α-N4Si3
functional: r²SCAN
bulk modulus: 240 GPa
experiment: bulk modulus = 248 GPa (α, polycrystal)